Calculated properties

compound	space group	method	result
Na$_2$CdSiSe$_4$	I-42m	r2SCAN+D3(BJ)	conventional cell volume (Z = 2) 370.9 Å³; volume per atom 23.18 Å³
CaPtCuGa$_2$	I-4m2	r2SCAN	conventional cell volume (Z = 2) 181.9 Å³
Nb$_2$CoIr	Pmn2$_1$	PBEsol	conventional cell volume 119.4 Å³; number of atoms in the cell 8; volume per atom 14.92 Å³
Ti2CSi	Pmc21	r2SCAN	conventional cell volume 94.52 Å³; number of formula units Z 2
rock-salt calcium sulfide	Fm-3m	r2SCAN	conventional cell volume 184.5 Å³; number of formula units Z 4
BiRhTi4Sn14O40	P-1	r2SCANh	conventional cell volume (60 atoms) 699.0 Å³
B-Ta2O5	C2/c	PBEsol+U	conventional cell volume 332.3 Å³; number of formula units Z 4
beta-silicon nitride	-	PBE	conventional cell volume (14 atoms) 148.9 Å³